compound  space group  theory  result
cubic Er-Pd-Sn compound ErPd2Sn  Fm-3m  DFT (r2SCAN)  d$_{NN}$(Er–Pd) 2.90 Å; d$_{NN}$(Pd–Sn) 2.90 Å
Cu2SiTe4  I-42m  r2SCAN+rVV10  d$_{NN}$(Cu–Te) 2.52 Å; d$_{NN}$(Si–Te) 2.54 Å
Y2Pd3PtGe4  P-4m2  DFT (r2SCAN)  d$_{NN}$(Pd–Ge) 2.41 Å; d$_{NN}$(Pt–Ge) 2.52 Å; d$_{NN}$(Y–Ge) 3.21 Å
La$_{2}$TiRh$_{3}$P$_{4}$  P$\bar{4}$m2  DFT (r2SCAN)  d$_{NN}$(Rh–P) 2.35 Å; d$_{NN}$(Ti–P) 2.51 Å; d$_{NN}$(La–P) 3.11 Å
Cu$_{2}$PSe$_{3}$  Imm2  DFT (r2SCAN)  d$_{NN}$(P–Se) 2.27 Å; d$_{NN}$(Cu–Se) 2.41 Å
Sc6IrZn3  P21/m  DFT (r2SCAN)  d$_{NN}$(Sc–Ir) 2.67 Å; d$_{NN}$(Sc–Zn) 2.75 Å
TaNb$_{4}$Pt  P2$_{1}$/m  DFT (r2SCAN)  d$_{NN}$(Ta–Pt) 2.77 Å; nearest-neighbour spacing d(Nb–Nb) 2.80 Å
USbTe  P4/nmm  r2SCAN+rVV10  nearest-neighbour spacing d(Sb–Sb) 3.05 Å; d$_{NN}$(U–Te) 3.20 Å
Tl$_{4}$Y$_{3}$NpSe$_{8}$  R$\bar{3}$m  r2SCAN+rVV10  d$_{NN}$(Y–Se) 2.87 Å; d$_{NN}$(Np–Se) 2.92 Å; d$_{NN}$(Tl–Se) 3.26 Å
C$_{21}$H$_{14}$BrClN$_{2}$  P$\bar{1}$  r2SCAN+rVV10  d$_{NN}$(C–H) 1.08 Å; d$_{NN}$(C–N) 1.34 Å; nearest-neighbour spacing d(N–N) 1.35 Å; nearest-neighbour spacing d(C–C) 1.38 Å; d$_{NN}$(C–Cl) 1.74 Å; d$_{NN}$(C–Br) 1.90 Å
Rb$_{3}$Cu$_{2}$MnBr$_{8}$  P$\bar{3}$m1  r2SCAN+U+rVV10  d$_{NN}$(Cu–Br) 2.29 Å; d$_{NN}$(Mn–Br) 2.64 Å; d$_{NN}$(Rb–Br) 3.23 Å
Cs$_{2}$PuBr$_{2}$Cl$_{4}$  I4/mmm  r2SCAN+U  d$_{NN}$(Pu–Cl) 2.60 Å; d$_{NN}$(Pu–Br) 2.77 Å; d$_{NN}$(Cs–Cl) 3.84 Å
Cu$_{6}$AgAu$_{5}$  Cmmm  DFT (r2SCAN)  d$_{NN}$(Cu–Au) 2.68 Å; d$_{NN}$(Cu–Ag) 2.69 Å
Y$_{2}$NiAg  P2$_{1}$/m  DFT (r2SCAN)  d$_{NN}$(Ni–Ag) 2.79 Å; d$_{NN}$(Y–Ni) 2.91 Å
Ca2Ru3CuGe4  P-4m2  DFT (r2SCAN)  d$_{NN}$(Ru–Ge) 2.42 Å; d$_{NN}$(Cu–Ge) 2.44 Å; d$_{NN}$(Ca–Ge) 3.21 Å
Y$_{2}$Ni$_{5}$Pt$_{5}$  Pmmm  DFT (r2SCAN)  nearest-neighbour spacing d(Ni–Ni) 2.49 Å; d$_{NN}$(Ni–Pt) 2.55 Å; d$_{NN}$(Y–Pt) 2.86 Å